DFT results

With DFT (r2SCAN), we obtain for Pt2HfIn (space group Fm-3m, no. 225) a volume of 17.8 Å³/atom. With DFT (r2SCAN), we obtain for Y5Pt (space group C2/m, no. 12) a mean Bader charge (Y) of 0.55 e and a mean Bader charge (Pt) of -2.76 e. Calculations on BeZn5S3Te3 (space group P3m1, no. 156) with PET-OMAD-S (machine-learned potential) yield a lowest optical phonon at the zone centre (negative if imaginary) of 23.57 cm⁻¹, a mean lattice thermal conductivity at 300 K of 8.039 W/(m K), a lattice thermal conductivity across the c axis at 300 K of 9.391 W/(m K), a lattice thermal conductivity along the c axis at 300 K of 5.334 W/(m K) and a mean lattice thermal conductivity at 300 K with a single isotope of each element of 8.388 W/(m K). With r2SCAN+rVV10, we obtain for RbNa2Au3As2 (space group R-3m, no. 166) a quadrupole coupling size (Na) of 0.306 MHz, a highest NQR line (Na) of 0.153 MHz, a field gradient Vzz (As) of 2.37 ×10²¹ V/m², a field gradient's asymmetry (As) of 0.00, a quadrupole coupling size (As) of 17.8 MHz and a highest NQR line (As) of 8.91 MHz. Calculations on Ag4ZnGa (space group Pmm2, no. 25) with DFT (r2SCAN) yield a volume of 16.6 Å³/atom. With DFT (r2SCAN), we obtain for the (100) surface of InAlSe2 (space group I4/mcm) a surface energy of 0.15 J/m2. With r2SCAN + spin-orbit coupling, we obtain for electron transport in Cu2TeSe3 (space group Cc, no. 9) (remark: The undoped crystal's own electrons and holes change the coefficient by 10 μV/K or more up to 10¹⁹ per cm³ at 600 K and up to 10²⁰ at 900 K, and the second set's often at heavier doping and lower temperature too. Those values hang on the gap, and on giving electrons and holes the same relaxation time. r2SCAN usually makes a gap too narrow. HSE06 gives these bands a gap of 0.97 eV) a Seebeck coefficient at 900 K (doping 1e+18 per cm³) of -17 μV/K, a Seebeck coefficient at 900 K (doping 1e+19 per cm³) of -105 μV/K, a Seebeck coefficient at 900 K (doping 1e+20 per cm³) of -261 μV/K and a Seebeck coefficient at 900 K (doping 1e+21 per cm³) of -129 μV/K. With r2SCAN+rVV10, we obtain for SrLaAsS (space group R3m, no. 160) a shear modulus of 37.7 GPa, a Young's modulus of 93.2 GPa, a Poisson ratio of 0.24, a density of 4.83 g/cm³, a hydrostatic bulk modulus of 58.9 GPa and a universal anisotropy index of 0.46. With mBEEF, we obtain for Ag2SbTe (space group P-6m2, no. 187) a volume of 23.8 Å³/atom. With r2SCAN+rVV10, we obtain for TiSi2(001) (C54 structure) with a Pt(001) overlayer (remark: this method failed its lab check) a work of separation of 5.08 J/m², a work of adhesion (at most twice the metal's surface energy) of 5.00 J/m² and a contact angle of 0 degrees. Calculations on C2H2AgN3 (space group P-1, no. 2) with r2SCAN+rVV10 yield a nearest neighbours (C–H) of 1.08 Å, a nearest neighbours (C–N) of 1.32 Å and a nearest neighbours (Ag–N) of 2.19 Å. Calculations on Cs2TlInCl6 (space group Fm-3m, no. 225) with r2SCAN+rVV10 yield a calculated band gap of 2.77 eV. Calculations on CuMnSb (space group P4/nmm, no. 129) with MACE-MPA-0 (machine-learned potential) yield a formation energy of 0.23 eV/atom. Calculations on BaNiN (space group P4/mmm, no. 123) with DFT (r2SCAN) yield a width of hyperbolic range of 0.71 eV and a mean interband ε2 from 800 to 2500 nm of 5.6. Calculations on Mg2RuZn (space group Imm2, no. 44) with DFT (r2SCAN) yield a quadrupole coupling size (Zn) of 11.6 MHz and a highest NQR line (Zn) of 3.26 MHz. Calculations on Sc18Sn4N17 (space group R-3m) with r2SCAN+rVV10 yield a volume of 13.1 Å³/atom.